First-principles data

When Mg4NiAg [P4/mmm, #123] is calculated with r2SCAN meta-GGA, the C_abs/V of a small sphere in water (400–700 nm) is 12 μm²/μm³ and the C_abs/V of a small sphere in water (700–1350 nm) is 5.4 μm²/μm³.
We ran r2SCAN meta-GGA on Y2Ni4AuGe3 [P-4m2, #115] and found that its C_abs/V of a small sphere in water (400–700 nm) is 23 μm²/μm³ and its C_abs/V of a small sphere in water (700–1350 nm) is 7.0 μm²/μm³.
We ran r2SCAN meta-GGA on CaCuZn3 [Cmcm, #63] and found that its C_abs/V of a small sphere in water (400–700 nm) is 17 μm²/μm³ and its C_abs/V of a small sphere in water (700–1350 nm) is 4.0 μm²/μm³.
When La2PdPtSn4 [Amm2] is calculated with r2SCAN meta-GGA, the C_abs/V of a small sphere in water (400–700 nm) is 16 μm²/μm³ and the C_abs/V of a small sphere in water (700–1350 nm) is 6.7 μm²/μm³.
We ran r2SCAN meta-GGA on Ti2Nb3Si4 [P21/c, #14] and found that its C_abs/V of a small sphere in water (400–700 nm) is 14 μm²/μm³ and its C_abs/V of a small sphere in water (700–1350 nm) is 5.2 μm²/μm³.
We ran r2SCAN+rVV10 on Sr2PdAu3Bi4 [P-4m2, #115] and found that its C_abs/V of a small sphere in water (400–700 nm) is 17 μm²/μm³ and its C_abs/V of a small sphere in water (700–1350 nm) is 6.6 μm²/μm³.
When TmPdSn [Pnma, #62] is calculated with r2SCAN meta-GGA, the C_abs/V of a small sphere in water (400–700 nm) is 19 μm²/μm³ and the C_abs/V of a small sphere in water (700–1350 nm) is 7.4 μm²/μm³.
When Rh2ZnGe [Fm-3m] is calculated with r2SCAN meta-GGA, the C_abs/V of a small sphere in water (400–700 nm) is 15 μm²/μm³ and the C_abs/V of a small sphere in water (700–1350 nm) is 6.9 μm²/μm³.
We ran r2SCAN meta-GGA on YHfPt [Pnma, #62] and found that its C_abs/V of a small sphere in water (400–700 nm) is 17 μm²/μm³ and its C_abs/V of a small sphere in water (700–1350 nm) is 6.3 μm²/μm³.
We ran r2SCAN+U on BaLaNiO4 [I4mm] and found that its C_abs/V of a small sphere in water (400–700 nm) is 9.6 μm²/μm³ and its C_abs/V of a small sphere in water (700–1350 nm) is 14 μm²/μm³.
When ZnZr2Se4 [Fd-3m, #227] is calculated with r2SCAN meta-GGA, the C_abs/V of a small sphere in water (400–700 nm) is 10 μm²/μm³ and the C_abs/V of a small sphere in water (700–1350 nm) is 20 μm²/μm³.
When Ti4N [Cmmm, #65] is calculated with r2SCAN meta-GGA, the C_abs/V of a small sphere in water (400–700 nm) is 13 μm²/μm³ and the C_abs/V of a small sphere in water (700–1350 nm) is 4.5 μm²/μm³.
When La2RuRhP2O2 [P-4m2] is calculated with r2SCAN meta-GGA, the C_abs/V of a small sphere in water (400–700 nm) is 13 μm²/μm³ and the C_abs/V of a small sphere in water (700–1350 nm) is 3.9 μm²/μm³.
When CaY2In3 [P4/mmm] is calculated with r2SCAN meta-GGA, the C_abs/V of a small sphere in water (400–700 nm) is 15 μm²/μm³ and the C_abs/V of a small sphere in water (700–1350 nm) is 4.6 μm²/μm³.
When SrNiRhAl5 [Imm2, #44] is calculated with r2SCAN meta-GGA, the C_abs/V of a small sphere in water (400–700 nm) is 21 μm²/μm³ and the C_abs/V of a small sphere in water (700–1350 nm) is 5.3 μm²/μm³.
We ran r2SCAN meta-GGA on Y4Ni3Ge8 [Pmm2, #25] and found that its C_abs/V of a small sphere in water (400–700 nm) is 14 μm²/μm³ and its C_abs/V of a small sphere in water (700–1350 nm) is 6.7 μm²/μm³.
We ran r2SCAN meta-GGA on LaRhCuZn [R3m, #160] and found that its C_abs/V of a small sphere in water (400–700 nm) is 17 μm²/μm³ and its C_abs/V of a small sphere in water (700–1350 nm) is 5.8 μm²/μm³.
When Pd2Au2Zn7 [C2/m] is calculated with r2SCAN meta-GGA, the C_abs/V of a small sphere in water (400–700 nm) is 17 μm²/μm³ and the C_abs/V of a small sphere in water (700–1350 nm) is 2.7 μm²/μm³.
When BaNiZn2Ga [P4/mmm, #123] is calculated with r2SCAN meta-GGA, the C_abs/V of a small sphere in water (400–700 nm) is 13 μm²/μm³ and the C_abs/V of a small sphere in water (700–1350 nm) is 4.4 μm²/μm³.
We ran r2SCAN meta-GGA on HfNb8B12 [Immm] and found that its C_abs/V of a small sphere in water (400–700 nm) is 13 μm²/μm³ and its C_abs/V of a small sphere in water (700–1350 nm) is 5.5 μm²/μm³.
When BaMgZn2Al [I-4m2, #119] is calculated with r2SCAN meta-GGA, the C_abs/V of a small sphere in water (400–700 nm) is 17 μm²/μm³ and the C_abs/V of a small sphere in water (700–1350 nm) is 5.8 μm²/μm³.
We ran r2SCAN+rVV10 on Y6Sb2As3Te [C2/m, #12] and found that its C_abs/V of a small sphere in water (400–700 nm) is 11 μm²/μm³ and its C_abs/V of a small sphere in water (700–1350 nm) is 3.8 μm²/μm³.
We ran r2SCAN+U on AgMn7O12 [Im-3, #204] and found that its C_abs/V of a small sphere in water (400–700 nm) is 11 μm²/μm³ and its C_abs/V of a small sphere in water (700–1350 nm) is 12 μm²/μm³.
We ran r2SCAN meta-GGA on Pd8Cu2Si [C2/m, #12] and found that its C_abs/V of a small sphere in water (400–700 nm) is 17 μm²/μm³ and its C_abs/V of a small sphere in water (700–1350 nm) is 4.5 μm²/μm³.